Calculated properties

CsNiO2 [#2], temperature: 300 | Boltzmann equation in r2SCAN+U (remark: without scattering by spins) | average lattice thermal conductivity at 300 K (r2SCAN+U): 3.97 W/m-K | lowest directional κL at 300 K (r2SCAN+U, phonon BTE): 0.79 W/m-K | κL,max/κL,min at 300 K from the r²SCAN+U phonon BTE: 12.87
LTT La2CoO4, temperature: 300 | Boltzmann equation in r2SCAN+U (remark: without scattering by spins) | average lattice thermal conductivity at 300 K (r2SCAN+U): 2.50 W/m-K | lowest directional κL at 300 K (r2SCAN+U, phonon BTE): 2.51 W/m-K | κL,max/κL,min at 300 K from the r²SCAN+U phonon BTE: 1.00